YScAlN3 (P3m1)
functional: PET-OMat-S+D3(BJ) (machine-learned potential)
formation energy per atom: -1.67 eV atom⁻¹

Cs2Po (Fm-3m)
functional: r2SCAN+rVV10
formation energy per atom: -1.11 eV atom⁻¹